PbSO<sub>4</sub> [Pnma]; r²SCAN; oxygen 2p occupation number per atom 4.9; band center ε_2p − E<sub>VBM</sub> of occupied O states -2.84 eV
spinel In<sub>2</sub>MgO<sub>4</sub>; r²SCAN; electron Fröhlich coupling constant 1.16; E<sub>b</sub> (electron polaron) 86 meV; electron-polaron mass m<sub>pol</sub> 0.35 m_0; hole polaron coupling constant (Froehlich alpha) 4.01; h⁺ polaron binding energy 312 meV; mean energy of the longitudinal polar phonons 74 meV
Ti5P3 [P63/mcm], Ta substituting for Ti (5-fold site), 1 in 20; optPBE-vdW; density of electronic states g(E) within roughly 0.4 eV on either side of the Fermi level 0.860 states/eV per atom
BiGaTeO6 [P312], electrons; r2SCAN with spin–orbit coupling; (S²σ/τ)_max at T = 300 K 5.1 ×10¹⁰ W/(m K² s); (S²σ/τ)_max at T = 600 K 16 ×10¹⁰ W/(m K² s); (S²σ/τ)_max at T = 900 K 28 ×10¹⁰ W/(m K² s)
La5PTe4 [I4/mmm], face: (0 0 1); r²SCAN; proportion of the equilibrium crystal habit covered by {001} faces 41.3 %
MoRh<sub>2</sub>O<sub>6</sub> [P4<sub>2</sub>/mnm]; r²SCAN; partial DOS of Rh 4d states at E<sub>F</sub> per eV and Rh atom 0.58; partial DOS of Mo 4d states at E<sub>F</sub> per eV and Mo atom 0.32; partial DOS of O 2p states at E<sub>F</sub> per eV and O atom 0.15
Ga<sub>2</sub>Au<sub>4</sub>MgY [R-3m]; r²SCAN; absorptive part of the interband relative permittivity at 0.5 eV 102; absorptive part of the interband relative permittivity at 0.75 eV 72; absorptive part of the interband relative permittivity at 1 eV 53; absorptive part of the interband relative permittivity at 1.25 eV 35; absorptive part of the interband relative permittivity at 1.5 eV 21; absorptive part of the interband relative permittivity at 2 eV 11
FeCu<sub>4</sub>BiPbS<sub>6</sub> [Pmc2<sub>1</sub>]; r2SCAN with spin–orbit coupling; magnetic anisotropy constant K 0.31 MJ/m³; magnetic anisotropy energy (MAE) 0.48 meV per magnetic atom
Cu<sub>3</sub>TaPo<sub>4</sub> [P-43m]; r2SCANh; formation enthalpy -0.15 eV per atom
BaS<sub>3</sub>O<sub>9</sub> [P2<sub>1</sub>]; r²SCAN; bulk modulus 27 GPa
Ti3Pt4Sb4 [I-42m]; r2SCAN with spin–orbit coupling (remark: The undoped crystal's own electrons and holes change the coefficient by 10 μV/K or more up to 10¹⁹ per cm³ at 900 K, and the second set's often at heavier doping and lower temperature too. Those values hang on the gap, and on giving electrons and holes the same relaxation time. HSE06 gives these bands a gap of 1.37 eV); electrical conductivity per relaxation time σ/τ of the undoped material at 600 K 0.0017 ×10¹⁸ per Ω m s; electrical conductivity per relaxation time σ/τ of the undoped material at 900 K 0.053 ×10¹⁸ per Ω m s
Y<sub>3</sub>Se<sub>2</sub>S<sub>2</sub> [C2/m]; r2SCAN+rVV10; R(450 nm) 17 %; R(550 nm) 12 %; R(633 nm) 8 %; R(650 nm) 8 %
Al<sub>3</sub>RhRu<sub>3</sub>Ti [Amm2]; PBEsol; formation enthalpy -0.82 eV per atom
Cu<sub>2</sub>RhMn [P4/mmm]; r²SCAN; average QTAIM charge of Mn 0.80 e; average QTAIM charge of Rh -0.67 e; average QTAIM charge of Cu -0.06 e
FeSc<sub>3</sub>Y [Pm-3m]; r²SCAN; mean-field transition temperature T<sub>MF</sub> 193 K; paramagnetic Curie temperature θ<sub>p</sub> 193 K
BaAgCuF6 [C2]; r2SCAN+U; energy above hull (E<sub>hull</sub>) 76 meV/atom; density ρ 4.82 g/cm3
Cu2CdSiSe4 [I-42m]; HSE06 with spin–orbit coupling; intrinsic electron or hole concentration at 900 K 3.7e+15 per cm³
Mo<sub>6</sub>Fe<sub>4</sub>Zn<sub>3</sub>O<sub>24</sub> [P-1]; r2SCAN+U; opposite-spin valence band edge below the VBM 1.74 eV; onset of opposite-spin states above the bottom of the conduction band 0.03 eV
Sn<sub>2</sub>IrRhNb<sub>2</sub> [Pm]; r²SCAN; b-axis hole effective mass 0.51 m_0; [10−1] hole mass 0.52 m_0; effective mass of holes at 26° to the bc-plane normal 0.73 m_0
Hg<sub>2</sub>SeS [I-42d]; r2SCAN+rVV10 (remark: may be too low, without LO-TO splitting); max. phonon frequency 269 1/cm
a-Hf<sub>0.7</sub>La<sub>0.3</sub>O<sub>1.59</sub>N<sub>0.18</sub> deposited on 4H-SiC; r2SCAN with hybrid band edges (remark: a learned potential made the glass; this method failed a lab check: barrier for electrons); CBO (barrier for electrons) 0.533 eV
RhBa<sub>2</sub> [Fm-3m]; PET-OMat-S (machine-learned potential) (remark: without LO-TO splitting); highest optical phonon frequency at Γ 86 1/cm
GaFeMnCr [I-4m2]; r²SCAN; absorptive part of the interband relative permittivity at 0.5 eV 42; absorptive part of the interband relative permittivity at 0.75 eV 33; absorptive part of the interband relative permittivity at 1 eV 29; absorptive part of the interband relative permittivity at 1.25 eV 29; absorptive part of the interband relative permittivity at 1.5 eV 31; absorptive part of the interband relative permittivity at 2 eV 28
KLiMgO2 [C2/m]; HSE06; calculated bandgap 5.13 eV